optPBE-vdW predicts that Au$_9$Li in Pmmm has a cell volume of 178.9 Å³ and a number of atoms in the cell of 10.

MACE-MPA-0 (machine-learned potential) predicts that HgMoNSb in P3m1 has a unit cell volume of 106.0 Å³ and a number of atoms in the cell of 4.

DFT (PBEsol) gives Ag$_2$TaNbO$_6$ in C2 a cell volume V of 320.9 Å³ and a number of formula units Z of 2.

r²SCAN+rVV10 gives LiGaCl$_4$ (lithium tetrachlorogallate) in I-4 a unit cell volume (Z = 2) of 298.9 Å³.

DFT (PBEsol) gives MgZnAl in Imma a volume of the conventional unit cell (Z = 4) of 207.3 Å³.

r²SCAN+rVV10 predicts that Na$_3$La$_2$YSe$_6$ in C2/m has a volume of the conventional unit cell (Z = 2) of 650.4 Å³.

DFT (r2SCAN) gives Y2InSe in Cmcm a unit cell volume of 416.8 Å³, a number of atoms in the cell of 16 and a volume per atom of 26.05 Å³.

PET-MAD-S 1.6 (machine-learned potential) gives CdHgSe$_2$ in Cm a cell volume V of 469.1 Å³, a number of atoms in the cell of 16 and a volume per atom of 29.32 Å³.

spline MEAM (force field) predicts that Si in Ia-3 has a conventional cell volume (16 atoms) of 275.4 Å³.

PBEsol+D4 gives wurtzite gallium phosphide in P6$_3$mc a cell volume V (Z = 2) of 78.72 Å³ and a volume per atom of 19.68 Å³.

DFT (r2SCAN) predicts that PdPt$_3$Si$_4$ in Cc has a volume of the unit cell (Z = 4) of 479.7 Å³ and a volume per atom of 14.99 Å³.

vdW-DF2 gives KAg$_2$PS$_4$ in I-42m a cell volume (16 atoms) of 400.6 Å³ and a volume per atom of 25.04 Å³.

hybrid DFT (HSE06) gives ZrTiPbO2 in Cmcm (remark: doubtful: the cell isn't fully relaxed) a unit-cell volume (20 atoms) of 317.8 Å³ and a volume per atom of 15.89 Å³.

DFT (PBE) predicts that Ba$_2$RuTaO$_6$ in P4/mmm has a unit cell volume (10 atoms) of 136.5 Å³.

r²SCAN+D4 gives Pa$_2$Te in P4/nmm a unit cell volume of 155.3 Å³ and a number of formula units Z of 2.

DFT (r2SCAN) predicts that AgZn$_2$F$_5$ in C2/m has a unit cell volume of 635.0 Å³ and a number of atoms in the cell of 48.